r2SCAN+rVV10 predicts that tetragonal NbGa3(101) with a tetragonal PdHg(101) overlayer has a work of separation of 2.40 J/m², a shortest distance across of 2.42 Å and a contact potential of 0.18 eV.
r2SCAN+rVV10 predicts that trigonal NiTe2(0001) with an orthorhombic PtSi(011) overlayer has a work of separation of 1.17 J/m², a shortest distance across of 2.55 Å and a contact potential of 0.325 eV.
r2SCAN+rVV10 gives tetragonal Ag4SiO4(101) with an orthorhombic BaSi2O5(100) overlayer a work of separation of 1.04 J/m², a shortest distance across of 2.20 Å and an interface dipole of -2.40 eV.
r2SCAN+rVV10 gives I4/mcm Zr2Ni(101) on Fm-3m PbS(100) (remark: this method failed a lab check: work of separation) a work of separation of 2.60 J/m².